DFT results

Zn3AsBr2Cl in Pm, no. 6; r2SCAN; ε(0): 8.3
Hg2SiSe2S2 in P1; r2SCAN; ε(0): 16.3
PbCdSTe in R3m, no. 160; PBEsol (remark: doubtful); ε(0): 14.7
BaSnF6 in R-3m, no. 166; PBEsol; ε(0): 10.4
GaAl6N7 in Imm2, no. 44; PBEsol; ε(0): 8.7
CsKRb2Mg4Sb4 in I4mm, no. 107; r2SCAN; ε(0): 11.1
La4Al6O15 in C2/c, no. 15; r2SCAN; ε(0): 16.1
Ba2YCoO5 in P21/c, no. 14; r2SCAN+U and HSE06; ε(0): 20.8
Sm3(BO3)S3 in P-1, no. 2; r2SCAN; ε(0): 14.9
Hg2WO4 in C2/c, no. 15; r2SCANh; ε(0): 15.3
BaBiGaO4 in P21/m, no. 11; r2SCAN; ε(0): 14.2
Pb3CaTe4 in Cmmm, no. 65; PBEsol (remark: doubtful); ε(0): 76.8
K2InBiCl6 in R3; r2SCAN; ε(0): 18.2
Cu2OCl2 in Fddd; r2SCAN and HSE06; ε(0): 5.8
MgNi4O8 in R-3m, no. 166; r2SCAN+U and HSE06; ε(0): 10.1
Na2Cu2Si4O11 in P-1; r2SCAN and HSE06; ε(0): 5.0